DFT results

Calculations on As₂MgSe₆Zr (P1) with r²SCAN+rVV10 yield an E_form of -0.71 eV atom⁻¹.

Calculations on CoGe₃Pd₃Ti₂ (Amm2) with PBEsol yield an E_form of -0.52 eV atom⁻¹.

With r2SCAN, we obtain for FePt₉V₂ (P4/mmm) an E_form of -0.45 eV atom⁻¹.

With r2SCAN, we obtain for Ag₆InZn₃ (P2₁/m) an E_form of -0.02 eV atom⁻¹.

With HSE06, we obtain for wurtzite AlN (P63mc) (remark: doubtful: it includes the strain energy of another functional's geometry) an E_form of -1.56 eV atom⁻¹. As measured, it has a formation enthalpy of -318.4 kJ/mol, or -1.65 eV/atom (wurtzite, 300 K).

With r2SCAN, we obtain for La3TaO7 (Cmmm) an E_form of -3.62 eV atom⁻¹.

Calculations on Heusler Mn2VGa (Fm-3m) with BLYP yield an E_form of -0.13 eV atom⁻¹.

Calculations on Cs3Mn2InBr9 (P-3m1) with r²SCAN+U+rVV10 yield an E_form of -1.53 eV atom⁻¹.

Calculations on AuCu3-type GdSn₃ with r2SCAN yield an E_form of -0.42 eV atom⁻¹. Measurements on GdSn3 (Pm-3m) find a formation enthalpy of -49.65 kcal/mol (AuCu3 type).

Calculations on Ba₃O₉W₂Zn (C2) with r²SCAN+U yield an E_form of -2.65 eV atom⁻¹.

With HSE06, we obtain for BeCdO₂ (I-42d) an E_form of -1.85 eV atom⁻¹.

With r2SCAN, we obtain for Al₆CuFe₂Pd₃ (Immm) an E_form of -0.56 eV atom⁻¹.

Calculations on Al₂LiNbO₆ (R3) with LDA (remark: doubtful: it includes the strain energy of another functional's geometry) yield an E_form of -3.14 eV atom⁻¹.

With r2SCAN, we obtain for Ag₂InLa₂ (P4/mbm) an E_form of -0.43 eV atom⁻¹.

Calculations on CsAlTe2 (C2/c) with r2SCAN yield an E_form of -1.02 eV atom⁻¹.

With r2SCAN, we obtain for Pd₃Pt₄V₂ (C2/m) an E_form of -0.41 eV atom⁻¹.

With r²SCAN+U, we obtain for BiCu₂O₆V (P-1) an E_form of -1.53 eV atom⁻¹.

With r2SCAN, we obtain for a random solid solution of Ba₂LaNb₀.₂₅Bi₀.₇₅O₆ (C2/m) an E_form of -2.77 eV atom⁻¹.

With r²SCAN+rVV10, we obtain for HoRb₂Se₄Sm (P2/m) an E_form of -2.03 eV atom⁻¹.

Calculations on GeS₂Sc₄Si (P2/m) with MACE-MPA-0 (machine-learned potential) yield an E_form of -1.30 eV atom⁻¹.

With r²SCAN+rVV10, we obtain for K₃Np₂S₆Y (C2/m) an E_form of -2.03 eV atom⁻¹.

With r2SCAN, we obtain for CSi₂W₂Y (P4/mmm) an E_form of -0.38 eV atom⁻¹.

With r2SCAN, we obtain for a random alloy of Gd0.625Y0.375VO4 (I41/amd) an E_form of -3.27 eV atom⁻¹.

With r2SCAN, we obtain for Pt₂S₆SeTa₂Te (Cm) (remark: doubtful: it includes the strain energy of another functional's geometry) an E_form of -0.66 eV atom⁻¹.